Simulation summary

PBEsol+DMFT gives TiCoGe in P-62m, No. 189 (+3.6% biaxial strain in the (0001) plane, other dimensions held) an electronic specific heat coefficient of 9.690 mJ/(mol K²).